Simulation summary

Calculations on Cu1 Fe3 Pt4 [P4/mmm, no. 123] with r2SCAN yield a largest local moment of 3.45 μ_B, a saturation magnetic polarisation J_s of 1.19 T, a magnitude of the spin polarization at the Fermi level of 48 % and an E(lowest non-FM order) − E(FM) of 9 meV per magnetic atom.
With r²SCAN+rVV10, we obtain for BiRuF7 [P-1] a largest local moment of 1.13 μ_B, a saturation magnetic polarisation J_s of 0.00 T and an E(lowest non-FM order) − E(FM) of -1 meV per magnetic atom.
With r²SCAN+U, we obtain for barium cuprate [C2, no. 5] a largest local moment of 0.55 μ_B, a saturation magnetic polarisation J_s of 0.00 T and an E(lowest non-FM order) − E(FM) of -63.8 meV per magnetic atom.
With r²SCAN+U, we obtain for BaCoO2 [P3121] a largest local moment of 2.38 μ_B, a saturation magnetic polarisation J_s of 0.00 T and an E(lowest non-FM order) − E(FM) of -74 meV per magnetic atom.
Calculations on Co2 Cu1 Sn1 [I4/mmm, no. 139] with r2SCAN yield a largest local moment of 1.44 μ_B, a saturation magnetic polarisation J_s of 0.00 T, a magnitude of the spin polarization at the Fermi level of 0.00 % and an E(lowest non-FM order) − E(FM) of -63 meV per magnetic atom.
Calculations on Eu1 O6 Sr2 Ta1 [R-3, no. 148] with r2SCAN (remark: the magnetic order is undecided) yield a largest local moment of 5.92 μ_B, a saturation magnetic polarisation J_s of 0.48 T and an E(lowest non-FM order) − E(FM) of 1 meV per magnetic atom.
Calculations on Mo1 O4 W1 [P-1, no. 2] with r2SCAN yield a largest local moment of 0.50 μ_B, a saturation magnetic polarisation J_s of 0.00 T and a magnitude of the spin polarization at the Fermi level of 0.00 %.
Calculations on O12 Sn1 V6 [P-1, no. 2] with r²SCAN+U yield a largest local moment of 1.52 μ_B, a saturation magnetic polarisation J_s of 0.00 T and an E(lowest non-FM order) − E(FM) of -7 meV per magnetic atom.